Simulation summary

Crystal & Space group & Theory & Electronic permittivity & Refractive index & Birefringence & Reflectance below the gap & Electronic polarisability [Å³ per formula unit] \\
\hline
BF$_{22}$K$_{3}$Na$_{4}$Si$_{3}$ & Imm2 & HSE06 & 1.79 & 1.34 & 0.003 & 0.021 & 21.3 \\